Calculated properties

tetragonal CoF$_6$MnNi [P4$_2$nm] / r2SCAN+U and HSE06 / largest longitudinal e 0.01 C/m² / largest longitudinal d 0.2 pC/N / largest shear d 0.4 pC/N / size of hydrostatic d 0.1 pC/N / largest longitudinal g 3.5 mV m/N / largest thickness coupling k2 0.0 %
LiO3 [Imm2] / r2SCAN and HSE06 / largest longitudinal e 0.22 C/m² / largest longitudinal d 6.3 pC/N / largest shear d 15.9 pC/N / size of hydrostatic d 1.0 pC/N / largest longitudinal g 82.1 mV m/N / largest thickness coupling k2 0.6 %